Calculated properties

According to PET-OMAD-S (machine-learned potential), cubic potassium hexachlorotellurate(IV) (Fm-3m) has a volume of the conventional unit cell of 1029 Å³ and a number of atoms in the cell of 36.

According to r2SCAN, K2La2Ti3O10 (I4/mmm) has a unit cell volume (34 atoms) of 447.4 Å³.